Formula  Symmetry  Theory  Remark  Total spin moment per formula unit [μB]
CoPtNi2Ag4  I4mm  r2SCAN meta-GGA  another spin order may be lower  3.00
Ba2YCu3O7  Pmmm  DFT (PBE)  -  0.00
Ca2P2O7·2H2O  P-1  r²SCAN+rVV10  -  0.00
rhombohedral I2 La2 N1  R-3m  r²SCAN+rVV10  the magnetic order is undecided  0.21
hexagonal Ce1 Pt1 Sb1  P6_3mc  r2SCAN meta-GGA  -  1.0
tetragonal Fe1 Ga5 U1  I4/mmm  PBEsol+SOC  doubtful: the cells may differ in a second way, such as a distortion that only some of them made, so their differences needn't come from the stated change  0.07
monoclinic beryllium silicon nitride (BeSiN2)  Cm  r2SCAN meta-GGA  -  0.00
cubic Li1 Sc1 Sn1  F-43m  HSE06 hybrid DFT  -  0.00
tetragonal Cd1 O4 Rb2 Sn1  I-4  r2SCAN meta-GGA  -  0.00
monoclinic Mg(OH)2·H2O  C2  vdW-DF-cx  -  0.00
hexagonal Fe1 Lu6 Mn2  P-62m  r2SCAN meta-GGA  -  5.26
B19 TiAu martensite  -  DFT-LDA  -  0.36